Simulation summary

HSE06+D3 predicts that vanadium monoxide [No. 194] has a ΔHf of -2.43 eV/atom. When VO (face-centred cubic, Fm-3m) is measured, the formation enthalpy is -431.8 kJ/mol, or -2.238 eV/atom (298 K).
r2SCAN+SOC gives TaVN2 [No. 25] a ΔHf of -1.29 eV/atom.
DFT (r2SCAN) predicts that LiBaMnAs2 [No. 119] has a ΔHf of -0.96 eV/atom.
DFT (r2SCAN) gives RaBaMn4P4 [No. 123] a ΔHf of -1.02 eV/atom.
DFT (r2SCAN) gives kesterite-type copper zinc germanium selenide a ΔHf of -0.44 eV/atom.
DFT (r2SCAN) predicts that La5ScTl2 [No. 123] has a ΔHf of -0.27 eV/atom.
DFT (r2SCAN) predicts that Ti2RuMo [P4/mmm] has a ΔHf of -0.45 eV/atom.
r2SCAN+rVV10 gives indium oxychloride [No. 59] a ΔHf of -1.72 eV/atom.
PBE+D3(BJ) gives BiCl3 [P-3] a ΔHf of -1.09 eV/atom. Experimentally, BiCl3 (phase not stated) has a formation enthalpy of -377 kJ/mol.
DFT (r2SCAN) gives thorium nitride chloride [No. 129] a ΔHf of -2.44 eV/atom.
DFT (r2SCAN) gives Be4ReN5 [P21] a ΔHf of -0.77 eV/atom.
DFT (PBEsol) gives BaPd [No. 63] a ΔHf of -0.51 eV/atom.
rev-vdW-DF2 gives Mn8Ru4Si3Ge [P-43m] (remark: doubtful: it includes the strain energy of another functional's geometry) a ΔHf of -0.31 eV/atom.
r2SCAN+U predicts that K2MnAuBr6 [No. 14] has a ΔHf of -1.21 eV/atom.
r2SCAN+rVV10 predicts that Tl2ZrF6 [No. 164] has a ΔHf of -3.16 eV/atom.
DFT (r2SCAN) predicts that BaSrZrO4 [No. 39] has a ΔHf of -3.38 eV/atom.
r2SCAN+rVV10 predicts that chalcopyrite magnesium germanium arsenide has a ΔHf of -0.34 eV/atom.
DFT (r2SCAN) predicts that Li5TlS4 [No. 25] has a ΔHf of -1.16 eV/atom.
DFT (PBE) predicts that CsH2AsO4 [Fdd2] has a ΔHf of -1.38 eV/atom.
r2SCAN+U predicts that CsCoF4 [Pmma] has a ΔHf of -2.54 eV/atom.
r2SCAN+rVV10 gives alpha-germanium selenide a ΔHf of -0.20 eV/atom. When GeSe (Pnma) is measured, the formation enthalpy is -50.3 kJ/mol (298.15 K).
DFT (PBEsol) gives Th2B3C2 [No. 65] a ΔHf of -0.49 eV/atom.
DFT (r2SCAN) predicts that YFe2GaC [Cmcm] has a ΔHf of -0.30 eV/atom.
DFT (PBEsol) predicts that YAuGe [No. 186] has a ΔHf of -0.91 eV/atom.
hybrid DFT (HSE06) gives Zn3GeP2S2 [No. 26] a ΔHf of -0.61 eV/atom.
DFT (PBE) predicts that GdMgPt [No. 189] has a ΔHf of -0.93 eV/atom.
hybrid DFT (HSE06) gives MoO(OH) [No. 4] a ΔHf of -1.44 eV/atom.
r2SCAN+rVV10 gives DyBO3 [Ama2] a ΔHf of -3.36 eV/atom.
DFT (r2SCAN) gives NiNb3S6 [P6322] a ΔHf of -1.19 eV/atom.
r2SCAN+rVV10 gives Th2OsCl2 [No. 164] a ΔHf of -1.50 eV/atom.
r2SCAN+rVV10 predicts that K2AgTaS4 [No. 70] has a ΔHf of -1.18 eV/atom.
DFT (r2SCAN) gives Mg2ZnBN3 [No. 194] a ΔHf of -0.86 eV/atom.